First-principles data

R-3m MgAl2Se4(0001) on F-43m GaAs(111)A, fit 2 by r2SCAN+rVV10 with HSE06 band edges => valence offset (film less substrate) -1.51 eV, conduction offset (film less substrate) -0.855 eV
F-43m BAs(110) on I-42d SiO2(001) by r2SCAN+rVV10 with HSE06 band edges => valence offset (film less substrate) 4.52 eV, conduction offset (film less substrate) -1.56 eV
tetragonal CuGaSe2(110) on top of cubic Ge(110) by r2SCAN+rVV10 with dielectric-dependent hybrid r2SCAN band edges => valence offset (film less substrate) -0.76 eV; vs expt.: the interface of Ge with CuGaSe2: valence band offset 0.62 eV (in size, amorphous Ge on fractured CuGaSe2, staggered gaps, photoemission)
cubic Sc2O3(100) on top of rhombohedral SrZrN2(10-14) by r2SCAN+rVV10 with HSE06 band edges => valence offset (film less substrate) -2.68 eV, conduction offset (film less substrate) 1.86 eV
P41212 SiO2(100) on P21/c NdSe2(100) by r2SCAN+rVV10 with HSE06 band edges (remark: 4f levels left out) => valence offset (film less substrate) -4.10 eV, conduction offset (film less substrate) 3.01 eV
orthorhombic ScAlN2(110) [wurtzite (10-10)] on top of cubic PbTiO3(110) by r2SCAN+rVV10 with HSE06 band edges => valence offset (film less substrate) 0.82 eV, conduction offset (film less substrate) 2.32 eV
tetragonal InGaSb2(100) [zincblende (110)] on top of orthorhombic Ba5Sb4(201) by r2SCAN+rVV10 with HSE06 band edges => valence offset (film less substrate) 0.304 eV, conduction offset (film less substrate) -0.298 eV
P42/mcm AgTaF6(001) on I4/mmm Sr4As2O(001) by r2SCAN+rVV10 with HSE06 band edges => valence offset (film less substrate) -4.30 eV, conduction offset (film less substrate) -0.85 eV
rhombohedral Bi2Te3(0001) on top of rhombohedral NaScO2(10-14) by r2SCAN+rVV10 with HSE06 band edges => valence offset (film less substrate) 0.788 eV, conduction offset (film less substrate) -4.74 eV
rhombohedral NaYS2(0001) on top of monoclinic Ta2O5(110) by r2SCAN+rVV10 with HSE06 band edges => valence offset (film less substrate) 1.61 eV, conduction offset (film less substrate) 0.10 eV
tetragonal BaS3(100) on top of cubic InP(111)B by r2SCAN+rVV10 with HSE06 band edges => valence offset (film less substrate) 0.0772 eV, conduction offset (film less substrate) 1.15 eV
I-42m Zr3GeO8(001) on Fm-3m Cs2SnCl6(100) by r2SCAN+rVV10 with HSE06 band edges => valence offset (film less substrate) -0.57 eV, conduction offset (film less substrate) 1.23 eV